Computed values

r²SCAN gives monoclinic Sr$_{2}$AgAu [P2$_{1}$/m] a bare conduction-electron plasma energy E$_{p}$ of 4.08 eV, a minimum unscreened plasma energy over polarizations of 3.50 eV, a lowest plasmon excitation energy of 7.35 eV, a plasmonic figure of merit −ε′/ε″ at 633 nm of 0.49, a solar absorptance of an opaque sample of 39 % and a visible light transmission (VLT) through a 10 nm film of 45 %.
r²SCAN gives orthorhombic Eu$_{2}$Pt$_{3}$Sn$_{5}$ [Cmc2$_{1}$] a net magnetization of 0.0 Bohr magnetons per atom.
r2SCAN+rVV10 gives amorphous BNH (atomic ratio B:N:H = 49:21:30, mass density 2.272 g cm⁻³) (remark: a learned potential made the glass) an elastic modulus of 274 GPa, a mean coordination number ⟨r⟩ of 4.56, a mean nearest-neighbour bond distance of 1.659 Å, a ΔE$_{f}$ of -0.318 eV atom⁻¹ and a p of 9.7 GPa.
r²SCAN gives tetragonal Ti$_{2}$NiIr$_{9}$ [P4/mmm] a magnitude of e²qQ/h at the Ni site of 9.01 MHz and a highest Ni NQR frequency of 4.50 MHz.
r2SCAN+U predicts that orthorhombic Fe$_{8}$Ti$_{3}$O$_{16}$ [Cmc2$_{1}$] has a computed minimum direct band gap of 0.87 eV.
r²SCAN predicts that CaCr2Al10 [P4/nmm] has an average Ca Bader charge of 1.33 e, an average Cr Bader charge of -0.69 e and an average Al Bader charge of 0.01 e.
r2SCAN with HSE06 band edges gives Tb substituting for Cd in orthorhombic CdZn$_{3}$O$_{4}$ [Pmn2$_{1}$] (remark: further charges may be stable; 4f levels left out) a trap level E$_{t}$ − E$_{v}$ (+1/0) of 1.96 eV and a trap depth E$_{c}$ − E$_{t}$ (+1/0) of 0.02 eV.
r2SCAN + spin-orbit coupling gives tetragonal RbLiMnTe$_{2}$ [I-4m2] a magnetic anisotropy constant K of 0.11 MJ/m³ and an anisotropy energy E$_{ani}$ of 0.10 meV per magnetic atom.
PBEsol+DMFT gives rhombohedral Mo$_{3}$N$_{2}$ [R-3m] a largest long-lived d-shell local moment in the paramagnetic state of 0.095 Bohr magnetons, a maximum instantaneous local moment of a d shell of 1.732 Bohr magnetons and a quasi-particle mass in units of the bare band mass of 1.123.
HSE06 + spin-orbit coupling gives holes in the valence band of monoclinic Ga$_{2}$TiO$_{5}$ [P2$_{1}$] a maximum PF/τ at room temperature of 5.6 ×10¹⁰ W/(m K² s) and a maximum PF/τ at 600 K of 12 ×10¹⁰ W/(m K² s).
r²SCAN predicts that the (100) surface of MgLaSn [I4/mmm] (6.8 Å film) has an electron work function of 3.3 eV.
r2SCAN with HSE06 band edges predicts that PtSr on top of a-Al$_{2}$O$_{3}$ (remark: a learned potential made the glass; doubtful) has a Φ$_{Bp}$ of 5.01 eV.
GGA-PBEsol predicts that L10 PtMn has an average distance from each atom to its closest neighbor of 2.678 Å.
HSEsol predicts that orthorhombic Hf₂SSeTe₂ [Pmm2] (at 2 gigapascals) has a computed energy band gap of 0.0 eV.
PET-OMat-S (machine-learned potential) gives tetragonal LaYAgAl [P4mm] a mean atomic volume of 26 Å3/atom.
GGA-PBEsol gives BeLiAgGeS4 [I-4] (remark: without LO-TO splitting) a maximum zone-center phonon frequency (no LO-TO splitting) of 565 cm-1.